Crystal; Symmetry; Theory; Result
Cs2Rb3Br5; C2/m; r²SCAN+rVV10; "electron effective mass me* along the b direction 0.39 m_e; electron m* at 11° relative to the a axis 0.43 m_e; electron m* at 11° relative to the a–b plane normal 0.44 m_e"
C₈H₁₆Au₂N₈Pt; P1̄, no. 2; r²SCAN+rVV10; "electron m* at 4° relative to the a axis 0.20 m_e; me* at 4° from the (010) plane normal 1.8 m_e"